Computed values

## SrPd2GaSn in P4/nmm
r²SCAN results
density of states at the Fermi energy: 0.54 per eV per atom

## Nb₂Co₂Al in #127
r²SCAN results
density of states at the Fermi energy: 0.48 per eV per atom

## CaNi₂Al₃ in #63
r²SCAN results
density of states at the Fermi energy: 0.43 per eV per atom

## Co₅Pt₂ in #12
r²SCAN results
density of states at the Fermi energy: 0.79 per eV per atom

## Zr5Si2As2 in Cmce
r²SCAN results
density of states at the Fermi energy: 0.31 per eV per atom

## Sr₃InO in #12
r2SCAN+rVV10 results
density of states at the Fermi energy: 0.44 per eV per atom

## Ti₇Rh₄Ir₂B₈ in #6
r²SCAN results
density of states at the Fermi energy: 0.38 per eV per atom

## Sr2Cu6P5 in I4/mmm
r²SCAN results
density of states at the Fermi energy: 0.19 per eV per atom

## Sr3Fe2PtO9 in P-3m1
r2SCAN+U results
density of states at the Fermi energy: 0.36 per eV per atom

## Hf₃Pd₄In in #123
r²SCAN results
density of states at the Fermi energy: 0.70 per eV per atom

## LaScSn₆ in #123
r²SCAN results
density of states at the Fermi energy: 0.59 per eV per atom

## ZrFeRh₄Zn₂ in #123
r²SCAN results
density of states at the Fermi energy: 0.17 per eV per atom